{"compound": "CdSrH₄F₈", "space_group": "F222, orthorhombic", "method": "r²SCAN", "remark": "doubtful", "hole mass (harmonic mean over directions) [m_e]": 3.259}
{"compound": "MnCe₄Br₅", "space_group": "C2/m, monoclinic", "method": "r2SCAN+rVV10", "energy above hull [meV/atom]": 66, "cohesive energy [eV/atom]": 4.24, "density [g/cm³]": 5.17}
{"compound": "PdRh₄Nb₅", "space_group": "P4/mmm, tetragonal", "method": "r²SCAN", "volume [Å³ per atom]": 15.7}
{"compound": "ScTi2O5", "space_group": "Cmcm", "method": "r²SCAN", "shear modulus [GPa]": 73, "Young's modulus [GPa]": 192}
{"compound": "C2/c BiVO4(010) on Ia-3 Lu2O3(100)", "method": "r2SCAN+rVV10", "work of separation [J/m²]": 1.49, "shortest distance across [Å]": 2.07, "interface dipole [eV]": -0.00835}
{"compound": "Zn3GaCr8S16", "space_group": "R3m", "method": "r²SCAN", "remark": "without LO-TO splitting", "highest zone-center phonon frequency [cm⁻¹]": 391}
{"compound": "Ti₃Ba₄O₁₀", "space_group": "Fmm2, orthorhombic", "system": "Fe_Ti defect, 8c position, (x, y, z) = (0, 0.14, 0.49)", "method": "HSE", "transition level above valence band (+1/0) [eV]": 0.68, "transition level below conduction band (+1/0) [eV]": 3.16, "transition level above valence band (0/-1) [eV]": 0.89, "transition level below conduction band (0/-1) [eV]": 2.95, "transition level above valence band (-1/-2) [eV]": 2.88, "transition level below conduction band (-1/-2) [eV]": 0.96}
{"compound": "Sr3Al2O6", "space_group": "R3c", "system": "(11-26) surface", "method": "r²SCAN", "remark": "perhaps lowered by a distortion", "surface energy [J/m²]": 1.30}
{"compound": "La2SiO5", "space_group": "P21/c", "system": "(100) surface, ending in O over La, from the bulk band edges", "method": "HSE", "surface ionization energy [eV]": 5.97}
{"compound": "CaScIrPt", "space_group": "Amm2", "method": "GGA-PBEsol", "computed band gap [eV]": 0.00}
{"compound": "Pd₂Si", "space_group": "P31m, trigonal", "system": "Au_Pd defect (4-fold site), on 1 of 18 sublattice sites", "method": "LDA", "remark": "doubtful: it includes the strain energy of another functional's geometry", "substitution energy [eV]": 1.11}
{"compound": "Al₄Sb₃As", "space_group": "P4̄3m, cubic", "method": "HSE", "computed least direct gap [eV]": 1.57}
{"compound": "V₆GeP", "space_group": "Pm3̄, cubic", "method": "r²SCAN", "interband ε2 (0.5 eV)": 75, "interband ε2 (0.75 eV)": 48, "interband ε2 (1 eV)": 45, "interband ε2 (1.25 eV)": 50, "interband ε2 (1.5 eV)": 35, "interband ε2 (2 eV)": 35}
{"compound": "P63/mmc Ru(0001) on P-3m1 La2O3(0001)", "method": "r2SCAN+rVV10", "remark": "this method failed a lab check: work of separation", "work of separation [J/m²]": 1.36}
{"compound": "Zr₃CaN₄", "space_group": "P6₃/mmc, hexagonal", "method": "r²SCAN", "elastic constant (C11) [GPa]": 419, "elastic constant (C12) [GPa]": 115, "elastic constant (C13) [GPa]": 106, "elastic constant (C33) [GPa]": 410, "elastic constant (C44) [GPa]": 128}
{"compound": "PdYLaSe₃", "space_group": "P2₁/m, monoclinic", "method": "r²SCAN", "hole mass (along b) [m_e]": 0.68, "hole mass (at 5° from a) [m_e]": 1.8, "hole mass (at 5° from the normal to the ab plane) [m_e]": 12}
{"compound": "Os₃Ba₂Si₅", "space_group": "Ibam, orthorhombic", "system": "(010)-oriented surface", "method": "r²SCAN", "surface energy [J/m²]": 0.47}
{"compound": "C₅H₆N₂O₄", "space_group": "C2/c, monoclinic", "method": "r2SCAN+rVV10", "mean Bader basin volume (C) [Å³]": 8.9, "mean Bader basin volume (H) [Å³]": 5.5, "mean Bader basin volume (O) [Å³]": 15.9, "mean Bader basin volume (N) [Å³]": 6.7}
{"compound": "Fe₄Bi₂O₉", "space_group": "Pbam, orthorhombic", "system": "(100)-oriented surface, outermost layer Bi, subsurface FeO", "method": "r2SCAN+U", "moment within spheres of topmost atoms (Fe) [μB]": 3.63}
{"compound": "full-Heusler InMnCu₂", "method": "r²SCAN", "mean on site force constant (Cu) [N/m]": 74, "mean on site force constant (Mn) [N/m]": 92, "mean on site force constant (In) [N/m]": 133}
{"compound": "Zr₃Li₁₄K₂O₁₄", "space_group": "Immm, orthorhombic", "method": "r²SCAN", "electron Frohlich coupling": 3.38, "electron polaron binding [meV]": 233, "hole Frohlich coupling": 6.56, "mean longitudinal polar phonon [meV]": 65}
{"compound": "LiCl·H₂O", "space_group": "Cmcm, orthorhombic", "method": "derived from diffusion Monte Carlo on cohesion (with LDA's fixed nodes) and from the RPA on formation and cohesion (on r2SCAN's orbitals)", "shortfall of the RPA's cohesive energy [eV per atom]": 0.21}
{"compound": "BaP₂O₆", "space_group": "P2₁/c, monoclinic", "method": "r²SCAN", "rms displacement along one axis at 298 K (Ba) [Å]": 0.099, "rms displacement along one axis at 298 K (P) [Å]": 0.087, "rms displacement along one axis at 298 K (O) [Å]": 0.115}
{"compound": "InRhY₄", "space_group": "F4̄3m, cubic", "method": "r²SCAN", "interband ε2 (0.5 eV)": 82, "interband ε2 (0.75 eV)": 41, "interband ε2 (1 eV)": 38, "interband ε2 (1.25 eV)": 33, "interband ε2 (1.5 eV)": 21, "interband ε2 (2 eV)": 17}